Simulation summary

At the DFT (r2SCAN) level, Pt2Y3Ge3 in #63 shows a N(E_F) including spin-orbit coupling of 0.24 per eV per atom.
At the r2SCAN+U level, AlMnBaF7 in #15 shows a minimum Al–F interatomic distance of 1.79 Å, a minimum Mn–F interatomic distance of 2.07 Å and a minimum Ba–F interatomic distance of 2.68 Å.
At the DFT (r2SCAN) level, a (011)-oriented surface of WTi in #38 (terminated by half a plane of Ti, with Ti and 2 W beneath) shows a work function φ of 3.35 eV.
At the DFT (r2SCAN) level, ThBaK2O4 in #10 shows a convex hull distance ΔE_hull of 28 meV atom⁻¹, a crystal binding energy relative to isolated atoms of 5.40 eV per atom, a D_calc of 5.43 g/cm³ and a ΔE_f with SOC of -2.772 eV per atom. As measured, ThBaK2O4 (disordered NaCl type, Fm-3m) has a density of 5.43 g/cm³ (experimental density).
At the r2SCAN+SOC level, InSbS3 in #62 shows a thermoelectric power of the undoped crystal parallel to the a axis at 900 K of -526 μV K⁻¹ and a Seebeck coefficient S_b of the undoped material at 900 K of -719 μV K⁻¹.
According to SevenNet-0 (machine-learned potential), V3BaO8 in #12 (remark: without LO-TO splitting) has a top zone-centre optical mode of 939 cm-1.
According to DFT (PBEsol), ordered Sn0.6Si0.1Ge0.3 in #44 (P = 0.5 GPa) has a calculated E_g of 0.00 eV.
At the PET-OMAD-S (machine-learned potential) level, ordered Ga0.5Al0.5N in #166 (P = 1.5 GPa) shows an isotropic average of the lattice thermal conductivity tensor at room temperature of 17.61 W/mK, a lattice contribution to the thermal conductivity normal to the c axis at room temperature of 18.17 W/mK, a κ_ph ∥ c at room temperature of 16.50 W/mK and an average lattice thermal conductivity of the isotopically pure crystal at room temperature of 17.72 W/mK.
At the HSE06+D3 level, SnMgAg2Te4 in #82 shows a ΔH_f of -0.33 eV per atom.
According to DFT (r2SCAN), PbSrGeO4 in #19 has a max. phonon frequency of 799 cm-1, a maximum ω_LO(Γ) of 799 cm-1, a mean vibrational frequency of 305 cm-1, a Debye temp. (from avg. phonon frequency) of 584 K, a largest gap in the vibrational density of states (VDOS) of 206 cm-1 and a zero-point energy of 56.7 meV atom⁻¹.
According to r2SCAN+rVV10 shifted to the HSE06 gap, LaPoI in #59 has a long-wavelength refractive index of 2.52, an electronic dielectric constant of 6.36, a refractive index n (λ = 589 nm) of 2.89, a long-wavelength refractive-index anisotropy of 0.276, a birefringence (λ = 589 nm) of 0.533 and a direct absorption edge (α = 1 μm⁻¹) of 2.62 eV.
At the DFT (r2SCAN) level, BaY2SnSe6 in Pmn21 shows a ΔH_f of -1.67 eV per atom.
According to DFT (r2SCAN), ThNa2Cs2O4 in #12 has an energy separation between the two highest valence bands of 0.20 eV.
At the rVV10 level, Ag2CdSnSe2Te2 in Fmm2 (remark: doubtful: it includes the strain energy of another functional's geometry) shows a ΔH_f of -0.19 eV per atom.
At the DFT (r2SCAN) level, Ag3SrGe in #129 shows a Re ε_r at 633 nm wavelength of -4.3 and an absorptive part ε_2 of the complex permittivity for 633 nm light of 26.
At the DFT (r2SCAN) level, NiTiSc in #62 shows a Re ε_r at 633 nm wavelength of 3.1 and an absorptive part ε_2 of the complex permittivity for 633 nm light of 17.